Calculated properties

When melt-quenched amorphous germanium-selenium-sulfur (40 at.% Ge, 39 at.% Se and 21 at.% S) is calculated with DFT (r2SCAN) (remark: a learned potential made the glass), the DC dielectric constant is 12.749.
When melt-quenched amorphous B-Mg-Zr-O (cation ratio B:Mg:Zr = 53:27:20) is calculated with DFT (r2SCAN) (remark: a learned potential made the glass), the DC dielectric constant is 8.845.
When melt-quenched amorphous Al-Hf-O (cation ratio Al:Hf = 62:38) is calculated with DFT (r2SCAN) (remark: a learned potential made the glass), the DC dielectric constant is 12.253.
When amorphous Sn58Al21In21 oxide is calculated with DFT (r2SCAN) (remark: a learned potential made the glass), the DC dielectric constant is 13.181.
When melt-quenched amorphous germanium-selenium (9 at.% Ge and 91 at.% Se) is calculated with DFT (r2SCAN) (remark: a learned potential made the glass), the DC dielectric constant is 8.376.
When melt-quenched amorphous ZTO (Zn:Sn = 76:24) is calculated with DFT (r2SCAN) (remark: a learned potential made the glass), the DC dielectric constant is 14.321.
We ran DFT (r2SCAN) on amorphous La66Si15Hf13Ba6 oxide (remark: a learned potential made the glass) and found that its DC dielectric constant is 22.685.
We ran DFT (r2SCAN) on melt-quenched amorphous Sn-In-Ge-O (cation ratio Sn:In:Ge = 50:30:20) (remark: a learned potential made the glass) and found that its DC dielectric constant is 14.347.
When melt-quenched amorphous SiCN₀.₅ (mass density 2.852 g cm⁻³) is calculated with DFT (r2SCAN) (remark: a learned potential made the glass), the DC dielectric constant is 11.2.
When melt-quenched amorphous (Al₀.₆₈La₀.₃₂)₂O₃ is calculated with DFT (r2SCAN) (remark: a learned potential made the glass), the DC dielectric constant is 14.600.
We ran DFT (r2SCAN) on melt-quenched amorphous B:H (45 at.% H, mass density 1.846 g cm⁻³) (remark: a learned potential made the glass) and found that its DC dielectric constant is 7.990.
We ran DFT (r2SCAN) on melt-quenched amorphous Si-Al-K-Zr-O (cation ratio Si:Al:K:Zr = 62:20:13:5) (remark: a learned potential made the glass) and found that its DC dielectric constant is 5.518.